* MoTe2 in P-6m2: r2SCAN and r2SCAN+rVV10 low-frequency dielectric constant 16; vs experiment: MoTe2 (2H, P63/mmc): static permittivity = 22.3 (in the basal plane, infrared reflectivity)
* Al4Rh5Ti in P4/mmm: r2SCAN meta-GGA average Ti Bader charge 1.47 e, average Rh Bader charge -1.96 e, average Al Bader charge 2.08 e
* ZrHfO4 in Pc, Al substituting for Hf next to C substituting for O, an ordered alloy: HSE06 hybrid DFT (remark: shallow levels aren't counted) q_min (most negative stable charge) -3 e
* CrPt2Se6 in C2/m, at 600 K: r2SCAN+rVV10 median mean free path (MFP) of heat-conducting phonons 21 nm, median speed of heat-carrying phonons 1.9 km/s, median τ of heat-carrying phonons 9.5 ps
* Y2O3 in R-3c: r2SCAN meta-GGA computed energy band gap 5.1 eV; vs experiment: Y2O3 (Ia-3): band gap = 5.5 eV
* Hg3PI3 in Pm: GGA-PBEsol aggregate shear-wave velocity V_S 0.955 km/s, θ_D^el 97.54 K
* MoBaTeO5F2 in P21/c: r2SCAN meta-GGA computed energy band gap 3.0 eV
* Sn3SeS5 in R3, -1.5% uniaxial strain along [11-20]: HSE06+D3(BJ) frequency of the lowest Γ-point optical mode (negative values denote imaginary frequencies) 72.28 cm^-1
* TaGaO4 in Pna21, at 300 K: r2SCAN meta-GGA median mean free path (MFP) of heat-conducting phonons 32 nm, median speed of heat-carrying phonons 2.7 km/s, median τ of heat-carrying phonons 10 ps
* CaScPt2 in P4/mmm: PBEsol+SOC λ 0.26, share of the total EPC constant due to the three lowest-frequency phonon branches 49 %, SC transition temperature (Tc) 0.00 K, anisotropic superconducting transition temperature 0.00 K, renormalized Sommerfeld coefficient γ_0(1 + λ_ep) 5.9 mJ/(K² mol of formula units), D(E_F) including both spins 0.50 per eV per atom
* NdSe (100)/Hf5Te4 (110) junction: r2SCAN+rVV10 work of separation (WoS) 0.88 J m⁻², shortest nearest-neighbor distance across the interface 3.01 Å, contact potential difference Φ(film) − Φ(substrate) -1.02 eV
* AuPd2Si4(10-11) surface in R-3m, 10.0 Å film: PBEsol+DMFT largest persistent d-electron local moment in the paramagnet 0.027 Bohr magnetons, maximum instantaneous local moment of a d shell 0.791 Bohr magnetons, quasiparticle mass enhancement factor m*/m_b 1.003